PBE run on ScB (No. 166) finished: unit cell volume (hexagonal axes, Z = 6) = 165.4 Å³
rev-vdW-DF2 run on SnGeSe2 (Cmc21) finished: unit cell volume = 410.9 Å³, number of atoms in the cell = 16, volume per atom = 25.68 Å³
r²SCAN run on Hf3GeSi5 (No. 63) finished: unit cell volume = 592.2 Å³, number of atoms in the cell = 36, volume per atom = 16.45 Å³
r²SCAN run on Ca2YAu2O4Cl (No. 164) finished: unit cell volume (Z = 1) = 178.5 Å³